DFT results

Compound & Symmetry & Theory & Static refractive index n(0) & ion-clamped dielectric constant & Real part of the complex refractive index at 589 nm & Abbe number & Direct absorption onset at α = 1 μm⁻¹ [eV] & Theoretical onset energy in excess of the band gap E$_g$ [eV] \\
\hline
barium aluminum niobate & Fm$\bar{3}$m & r2SCAN shifted to the HSE06 gap & 2.11 & 4.45 & 2.16 & 29 & 4.65 & 0.16 \\